DFT results

* ThBiSb (space group Pnma): r2SCAN+rVV10 volume of the conventional unit cell 366.6 Å³, number of atoms in the cell 12, volume per atom 30.55 Å³
* monoclinic Mg2ZnO3 (space group C2/m): MACE-MPA-0 (machine-learned potential) volume of the conventional unit cell (24 atoms) 235.7 Å³, volume per atom 9.820 Å³
* KPaO2S (space group P4mm): r²SCAN volume of the conventional unit cell 101.1 Å³, number of formula units Z 1
* cubic SrNbS3 (space group Pm-3m): LDA+SOC volume of the conventional unit cell 109.0 Å³, number of formula units Z 1
* hexagonal Ti2Sn (space group P63/mmc): HSE06 volume of the conventional unit cell 107.6 Å³, number of atoms in the cell 6
* cubic HfPdSi (space group F-43m): r²SCAN volume of the conventional unit cell 219.3 Å³, number of formula units Z 4
* monoclinic Mn6Ge (space group C2/m): r²SCAN volume of the conventional unit cell (Z = 2) 198.9 Å³
* rhombohedral Ba12IrAg6 (space group R-3): r²SCAN volume of the conventional unit cell (hexagonal axes, 57 atoms) 2592 Å³, volume per atom 45.48 Å³
* Yb2Eu2Bi2O (space group I4/mmm): MACE-MPA-0 (machine-learned potential) volume of the conventional unit cell (14 atoms) 391.6 Å³, volume per atom 27.97 Å³
* monoclinic SrSnGeO5 (space group C2/c): r2SCAN+rVV10 volume of the conventional unit cell (32 atoms) 428.2 Å³, volume per atom 13.38 Å³
* orthorhombic LiAcSiS4 (space group Ama2): HSEsol volume of the conventional unit cell (28 atoms) 630.3 Å³
* orthorhombic FePt6Cu5 (space group Immm): r²SCAN volume of the conventional unit cell (24 atoms) 325.2 Å³
* rhombohedral KCuF2 (space group R-3m): mBEEF volume of the conventional unit cell (hexagonal axes, 12 atoms) 259.3 Å³
* orthorhombic PtZnGe (space group Pnma): r²SCAN volume of the conventional unit cell 190.6 Å³, number of formula units Z 4, volume per atom 15.88 Å³
* VF4 (space group Pmna): r2SCAN+U+rVV10 volume of the conventional unit cell 121.1 Å³, number of atoms in the cell 10
* triclinic (H3O)PF6 (space group P-1): r2SCAN+rVV10 volume of the conventional unit cell 200.2 Å³, number of atoms in the cell 22, volume per atom 9.100 Å³
* monoclinic ZnZr6N3 (space group P21/m): r²SCAN volume of the conventional unit cell 319.6 Å³, number of formula units Z 2, volume per atom 15.98 Å³
* SnNF (space group F-43m): PET-MAD-S 1.6 (machine-learned potential) volume of the conventional unit cell 141.3 Å³, number of atoms in the cell 12, volume per atom 11.78 Å³
* trigonal Pt2ZnSe3 (space group P-3m1): PET-OMat-S (machine-learned potential) volume of the conventional unit cell (12 atoms) 241.9 Å³, volume per atom 20.16 Å³
* Hf2Pd (space group I4/mmm): r²SCAN volume of the conventional unit cell (6 atoms) 115.6 Å³, volume per atom 19.27 Å³
* rhombohedral Sc13NbGe7Se7 (space group R3): HSE06 volume of the conventional unit cell (hexagonal axes, 84 atoms) 1727 Å³, volume per atom 20.56 Å³
* trigonal Tl2WO6 (space group P321): r2SCAN+rVV10 volume of the conventional unit cell (Z = 3) 354.5 Å³
* thortveitite-type dimanganese diphosphate: PET-OMat-S (machine-learned potential) volume of the conventional unit cell 262.2 Å³, number of formula units Z 2
* monoclinic Sc2Ti4O11 (space group C2/m): HSE06 volume of the conventional unit cell 397.9 Å³, number of atoms in the cell 34
* rhombohedral NaBiHf2O6 (space group R3): HSE06 volume of the conventional unit cell (hexagonal axes) 415.2 Å³, number of atoms in the cell 30
* B2 TiZn: r²SCAN volume of the conventional unit cell 30.51 Å³, number of formula units Z 1, volume per atom 15.25 Å³
* rhombohedral sodium indate (space group R-3m): r²SCAN volume of the conventional unit cell (hexagonal axes, Z = 3) 148.4 Å³
* orthorhombic LaNi5As3 (space group Cmcm): r²SCAN volume of the conventional unit cell (Z = 4) 531.4 Å³
* ScVB4 (space group P6/mmm): PBEsol volume of the conventional unit cell (6 atoms) 51.69 Å³
* rhombohedral La2Ru3Pt (space group R-3m): BEEF-vdW volume of the conventional unit cell (hexagonal axes) 353.2 Å³, number of atoms in the cell 18, volume per atom 19.62 Å³
* tetragonal AgRbK2OI2 (space group I4mm): N12 volume of the conventional unit cell (Z = 2) 497.6 Å³, volume per atom 35.54 Å³
* hexagonal LaNiIn (space group P-62m): r²SCAN volume of the conventional unit cell (Z = 3) 201.2 Å³